DFT results

Bi3 Cl10 O10 Y7 (Pm, No. 6); r2SCAN; theoretical density 5.37 g/cc; formation energy ΔEcp relative to the most competing phases 13 meV atom⁻¹; cohesive energy Ec 5.39 eV/atom
C4 Nb1 Zr3 (R-3m, No. 166); r2SCAN+rVV10; theoretical density 6.88 g/cc; formation energy ΔEcp relative to the most competing phases 7 meV atom⁻¹; cohesive energy Ec 7.90 eV/atom; N(EF) 0.25 per eV per atom